r²SCAN with HSE06 band edges run on RbSmO₂ (R3̄m, #166), substitutional barium impurity at the rubidium site (Ba_{Rb}), in the growth that favours it most (remark: further charges may be stable) finished: E_form (E_F at midgap) = -0.40 eV
r²SCAN with HSE06 band edges run on SrZn2O3 (Immm), interstitial H, in the growth that favours it most finished: E_form (E_F at midgap) = 0.43 eV
r²SCAN with HSE06 band edges run on SrGa2O4 (P21/c), La on Sr's site, site 4e at 0.2 0.15 0.2, in the growth that favours it most finished: E_form (E_F at midgap) = -0.90 eV
r²SCAN+rVV10 with HSE06 band edges run on C7H14N2O4 (P-1), H vacancy, site 2i at -0.01 0.18 0.97, in equilibrium with the phases into which the crystal would decompose finished: E_form (E_F at midgap) = 2.08 eV
r²SCAN with HSE06 band edges run on RhSbAs (P2₁/c, #14), substitutional silicon impurity at the arsenic site (Si_{As}), in the growth that favours it most finished: E_form (E_F at midgap) = 0.71 eV
r²SCAN with HSE06 band edges run on silver copper sulfide (Pnma, #62), substitutional cobalt impurity at the copper site (Co_{Cu}), in the growth that favours it most finished: E_form (E_F at midgap) = 1.18 eV
r²SCAN+rVV10 with HSE06 band edges run on KCuS (Pnma), interstitial K, in the growth that favours it most finished: E_form (E_F at midgap) = 0.94 eV
r²SCAN with HSE06 band edges run on CsAu2F7 (C2/c), F vacancy, site 8f at 0.13 0.03 0.05, in the growth that favours it most finished: E_form (E_F at midgap) = 0.97 eV
r²SCAN+rVV10 with HSE06 band edges run on In₄As₃P (Pmm2, #25), substitutional tin impurity at the indium site (Sn_{In}), site 1a at 0 0 0, in the growth that favours it most finished: E_form (E_F at midgap) = -0.24 eV
r²SCAN with HSE06 band edges run on CdZn₃O₄ (Pmn2₁, #31), cadmium monovacancy (V_{Cd}), in the growth that favours it most finished: E_form (E_F at midgap) = 3.83 eV
r²SCAN with HSE06 band edges run on CaCuSF (P4/nmm, #129), antisite fluorine on the sulfur sublattice (F_{S}), in the growth that favours it most (remark: further charges may be stable) finished: E_form (E_F at midgap) = 2.50 eV
r²SCAN+rVV10 with HSE06 band edges run on orthorhombic silicon phosphide (Cmc2₁, #36), substitutional germanium impurity at the phosphorus site (Ge_{P}), site 4a at 0 0.0 0.64, in the growth that favours it most finished: E_form (E_F at midgap) = 1.01 eV
r²SCAN with HSE06 band edges run on SrLuCuS₃ (Cmcm, #63), copper monovacancy (V_{Cu}), in the growth that favours it most finished: E_form (E_F at midgap) = -0.16 eV
r²SCAN with HSE06 band edges run on BN (F-43m), interstitial Cu, in the growth that favours it most finished: E_form (E_F at midgap) = 13.93 eV
r²SCAN with HSE06 band edges run on Sr₂CaO₃ (P3̄m1, #164), substitutional fluorine impurity at the oxygen site (F_{O}), site 2d at 1/3 2/3 0.85, in the growth that favours it most finished: E_form (E_F at midgap) = -1.07 eV
r²SCAN with HSE06 band edges run on Cu₂Al₂TeSe₃ (C2, #5), substitutional magnesium impurity at the aluminum site (Mg_{Al}), in the growth that favours it most finished: E_form (E_F at midgap) = 0.36 eV
r²SCAN with HSE06 band edges run on Ag2MgSnS4 (P-42m), Sn vacancy, in the growth that favours it most (remark: further charges may be stable) finished: E_form (E_F at midgap) = 2.81 eV
r²SCAN with HSE06 band edges run on 2H-silver cobalt oxide (P6₃/mmc, #194), substitutional sulfur impurity at the oxygen site (S_{O}), in the growth that favours it most finished: E_form (E_F at midgap) = 3.56 eV
r²SCAN with HSE06 band edges run on barium copper sulfur fluoride (P4/nmm, #129), copper monovacancy (V_{Cu}), in the growth that favours it most finished: E_form (E_F at midgap) = -0.66 eV
r²SCAN with HSE06 band edges run on tetragonal yttrium oxyfluoride, substitutional nitrogen impurity at the oxygen site (N_{O}), in the growth that favours it most finished: E_form (E_F at midgap) = 1.37 eV
r²SCAN with HSE06 band edges run on kotoite (magnesium orthoborate), substitutional chlorine impurity at the oxygen site (Cl_{O}), site 8h at 0.2 0.7 0.36, in the growth that favours it most finished: E_form (E_F at midgap) = 2.47 eV
r²SCAN with HSE06 band edges run on Cu₂TiSe₃ (C2/m, #12), substitutional aluminum impurity at the titanium site (Al_{Ti}), in the growth that favours it most finished: E_form (E_F at midgap) = 0.95 eV
r²SCAN with HSE06 band edges run on ternary skutterudite Rh₂Ge₃Se₃ (R3̄, #148), substitutional arsenic impurity at the selenium site (As_{Se}), site 18f at 0.02 0.19 0.33, in the growth that favours it most finished: E_form (E_F at midgap) = -0.28 eV
r²SCAN+rVV10 with HSE06 band edges run on Rb2Zn2AsP (P-6m2), Zn vacancy, site 1f at 2/3 1/3 0.5, in the growth that favours it most (remark: further charges may be stable) finished: E_form (E_F at midgap) = 1.35 eV
r²SCAN with HSE06 band edges run on Bi2Te2O5(TeO3)2 (P21/c), Te on Bi's site, site 4e at 0.14 0.12 0.08, in the growth that favours it most (remark: further charges may be stable) finished: E_form (E_F at midgap) = 0.16 eV
r²SCAN with HSE06 band edges run on La₃CoWO₆S₃ (P6₃/m, #176), substitutional nitrogen impurity at the oxygen site (N_{O}), in the growth that favours it most (remark: further charges may be stable) finished: E_form (E_F at midgap) = 1.60 eV
r²SCAN with HSE06 band edges run on BaZr₂F₁₀ (C2/c, #15), hydrogen at an interstitial site (Hᵢ), in the growth that favours it most finished: E_form (E_F at midgap) = 0.34 eV
r²SCAN with HSE06 band edges run on B-Ta2O5 (C2/c), Pt on Ta's site, in the growth that favours it most finished: E_form (E_F at midgap) = 1.49 eV
r²SCAN with HSE06 band edges run on Mg₄CdS₅ (I4̄m2, #119), native sulfur interstitial (Sᵢ), in the growth that favours it most finished: E_form (E_F at midgap) = 1.56 eV
r²SCAN with HSE06 band edges run on magnesium selenite (Pnma, #62), oxygen monovacancy (V_{O}), site 8d at 0.18 0.08 0.36, in the growth that favours it most (remark: further charges may be stable) finished: E_form (E_F at midgap) = 1.81 eV
r²SCAN+rVV10 with HSE06 band edges run on germanium monoxide (Pca2₁, #29), substitutional chlorine impurity at the oxygen site (Cl_{O}), in the growth that favours it most (remark: further charges may be stable) finished: E_form (E_F at midgap) = 1.93 eV
r²SCAN with HSE06 band edges run on TiSi₂O₆ (C2/c, #15), substitutional neodymium impurity at the titanium site (Nd_{Ti}), in the growth that favours it most (remark: further charges may be stable) finished: E_form (E_F at midgap) = 2.36 eV